Computed values

crystal  symmetry  system  method  magnetic ions' share of the states at the poorer edge of the gap by DMFT, taken as 0 if there is no gap or a wide band sets it [%]  electronic heat capacity coefficient by DMFT [mJ/(mol K²)]
hollandite-type KV4O8  -  double counting: following, kelvin: 600  PBEsol+DMFT at 600 K  0.0  114
NiRhO4  #10  double counting: following, kelvin: 600  PBEsol+DMFT at 600 K  0.0  21.0
SrRhO3  #221  double counting: following, kelvin: 600  PBEsol+DMFT at 600 K  0.0  18.5
hexagonal CoS  -  double counting: fixed, kelvin: 600  PBEsol+DMFT at 600 K with a fixed double counting  0.0  7.6